Calculated properties

According to r²SCAN, Zr2V4Sn3C3 in C2/c has a partial DOS of Zr 4d states at EF per eV and Zr atom of 0.46, a partial DOS of V 3d states at EF per eV and V atom of 1.15, a partial DOS of Sn 5s states at EF per eV and Sn atom of 0.032, a partial DOS of Sn 5p states at EF per eV and Sn atom of 0.19 and a partial DOS of C 2p states at EF per eV and C atom of 0.089.

According to r²SCAN, BaCuAlGe₂ in I4̄m2, No. 119 has a partial DOS of Ba 5d states at EF per eV and Ba atom of 0.17, a partial DOS of Cu 3d states at EF per eV and Cu atom of 0.085, a partial DOS of Al 3p states at EF per eV and Al atom of 0.090, a partial DOS of Ge 4s states at EF per eV and Ge atom of 0.048 and a partial DOS of Ge 4p states at EF per eV and Ge atom of 0.22.

According to r²SCAN, Sr₆In₅Ga in Cmmm, No. 65 has a partial DOS of Sr 4d states at EF per eV and Sr atom of 0.37, a partial DOS of In 5s states at EF per eV and In atom of 0.048, a partial DOS of In 5p states at EF per eV and In atom of 0.54, a partial DOS of Ga 4s states at EF per eV and Ga atom of 0.045 and a partial DOS of Ga 4p states at EF per eV and Ga atom of 0.67.

According to r²SCAN, Ni₂Cu₃Au₄ in C2/m, No. 12 has a partial DOS of Ni 3d states at EF per eV and Ni atom of 0.96, a partial DOS of Cu 3d states at EF per eV and Cu atom of 0.10 and a partial DOS of Au 5d states at EF per eV and Au atom of 0.10.

According to r²SCAN, Fe₄CoPt₃ in I4/mmm, No. 139 has a partial DOS of Fe 3d states at EF per eV and Fe atom of 1.10, a partial DOS of Co 3d states at EF per eV and Co atom of 0.60 and a partial DOS of Pt 5d states at EF per eV and Pt atom of 0.31.

According to r²SCAN, Tm₂Ni₂₁B₆ in Fm3̄m, No. 225 has a partial DOS of Tm 5d states at EF per eV and Tm atom of 0.20, a partial DOS of Ni 3d states at EF per eV and Ni atom of 0.57 and a partial DOS of B 2p states at EF per eV and B atom of 0.19.

At the r²SCAN level, Ni₂RuZnN in P4/mmm, No. 123 shows a partial DOS of Ni 3d states at EF per eV and Ni atom of 0.54, a partial DOS of Ru 4d states at EF per eV and Ru atom of 1.02, a partial DOS of Zn 3d states at EF per eV and Zn atom of 0.002 and a partial DOS of N 2p states at EF per eV and N atom of 0.21.

At the r²SCAN level, Na₂Tl₇ in P3̄1m, No. 162 shows a partial DOS of Tl 6s states at EF per eV and Tl atom of 0.070 and a partial DOS of Tl 6p states at EF per eV and Tl atom of 0.39.